Crystal  Symmetry  Theory  Result
BiSnAu2  Pmmn, No. 59  r2SCAN  volume of the unit cell (Z = 2) 194.9 Å³; volume per atom 24.36 Å³
InCN2F  Cmmm, No. 65  r2SCAN  volume of the unit cell 293.2 Å³; number of atoms in the cell 20